Simulation summary

We ran MACE-MPA-0 (machine-learned potential) on Cd₂VZn [P4/mmm, No. 123] and found that its bulk modulus B_0 is 74 GPa.
We ran r²SCAN on Al₅PtSc₆ [Cmmm, No. 65] and found that its ε′(633 nm) is -1.4 and its ε″(633 nm) is 22.